Formula; Space group; Functional; Result
Pb2GeSn; R-3m, no. 166; DFT (PBEsol); electronic DOS in a window of about ±0.2 eV centered on the Fermi energy 0.210 states/eV per atom
NbIr2Fe; Cmcm; DFT (PBEsol); "electronic DOS in a window of about ±0.2 eV centered on the Fermi energy 0.820 states/eV per atom; degree of spin polarisation around EF -36.32 %; maximum site-projected spin moment 0.880 Bohr magnetons"